DFT-PBEsol predicts that alpha-B2O3 (started as P31) has an energy relative to the P3121 phase of 0.01 meV/atom.
PBEsol+D3 predicts that Se (R-3) (remark: doubtful: it includes the strain energy of another functional's geometry) has an energy relative to the P3121 phase of 59.12 meV/atom.